When N₆Sn₃Y₂ in C2/m is calculated with r2SCAN, the E_f is -0.53 eV atom⁻¹. When BrCl₃MoO in P1 is calculated with r²SCAN+rVV10 (remark: doubtful), the hole effective mass (harmonic mean over directions) is 2.693 mₑ. When Y₃Au/a-ZrO₂ is calculated with r2SCAN (remark: a learned potential made the glass; this method failed a lab check: effective work function on HfO₂), the effective work function (EWF) is 3.60 eV. When In₂LaSc in Fm3̄m is calculated with r2SCAN, the Im ε_inter at ħω = 0.5 eV is 20, the Im ε_inter at ħω = 0.75 eV is 39, the Im ε_inter at ħω = 1 eV is 39, the Im ε_inter at ħω = 1.25 eV is 40, the Im ε_inter at ħω = 1.5 eV is 30 and the Im ε_inter at ħω = 2 eV is 21. When Ga_Ge at the TiGe₂(010)/Ge(001) interface (1.24×10¹⁴ per cm²) is calculated with r2SCAN (remark: the contact is strongly strained; an idealized interface; this method failed its lab check), the substitutional impurity energy on the germanium site in the bulk region of TiGe₂, referenced to the principal interface site is 0.16 eV. When InLiS₄Zn₂ in I4̄2m is calculated with Boltzmann equation in r²SCAN+rVV10, the off-diagonal share of the lattice thermal conductivity at 300 K from r2SCAN Boltzmann transport is 0.72 %, the ratio of largest to smallest principal lattice thermal conductivity at 300 K from the phonon Boltzmann equation at the r²SCAN level is 1.03, the minimum over directions of the lattice thermal conductivity κ_l at 300 K from r2SCAN Boltzmann transport is 12.73 W/m-K, the average frequency-normalised phonon linewidth at 300 K (Boltzmann transport, r2SCAN) is 1.12 % and the BTE-calculated mean phonon thermal conductivity κ_ph at 300 K using the r²SCAN functional is 13.02 W/m-K. We ran r2SCAN on Ag₇Al in P4/mmm and found that its unscreened Drude ħω_p is 7.96 eV, its minimum unscreened ħω_p over polarizations is 7.88 eV, its plasmonic quality factor −ε_1/ε_2 at 633 nm is 5.2, its solar energy absorption of an opaque layer is 14 %, its luminous transmittance T_lum for a 10 nm thin film is 51 % and its hyperbolic bandwidth is 0.00 eV. We ran r2SCAN on FePt₁₂V₃ in P4/mmm and found that its avg. Bader charge (V) is 1.41 e, its avg. Bader charge (Fe) is 1.04 e and its avg. Bader charge (Pt) is -0.44 e. We ran r2SCAN on Co₈La₃Mg in R3m and found that its mean atomic volume is 16.2 Å³ per atom. When selenium on the aluminum site (Se_Al) in Al₂MgSe₄ in R3̄m is calculated with r²SCAN+rVV10 with HSE06 band edges (remark: further charges may be stable), the N_unpaired (q = +1) is 0.00, the N_unpaired (q = 0) is 1, the N_unpaired (q = -1) is 0.00 and the N_unpaired (q = -3) is 0.00. When a random alloy of Gd₂MoTiO₇ in I4₁/a is calculated with r²SCAN+U, the mean atomic volume is 12.4 Å³ per atom. We ran r2SCAN on Be₅Zr in P6/mmm and found that its Fermi-level DOS projected onto Zr 4d orbitals (per eV per Zr atom) is 0.94. When Bi₄SbY₅ in I4/m is calculated with r²SCAN+rVV10, the DOS at E_F with SOC is 0.15 per eV per atom. We ran r2SCAN on Pt₂Si₃Ti₃ in Cmcm and found that its closest Si–Si contact distance is 2.28 angstrom, its Pt–Si nearest-neighbor distance is 2.37 angstrom and its Ti–Si nearest-neighbor distance is 2.61 angstrom. When Li₄NiO₆Ti in C2 is calculated with r²SCAN+U, the mean atomic volume is 8.4 Å³ per atom. We ran r2SCAN on LiO₄SiY in P2₁/c (at 300 K) and found that its cubic-to-harmonic force ratio in percent at classical thermal displacements is 14, its percentage contribution of four-phonon processes to the scattering of heat-carrying phonons is 4 and its coherences' conductivity κ_C as a percentage of total lattice thermal conductivity is 6.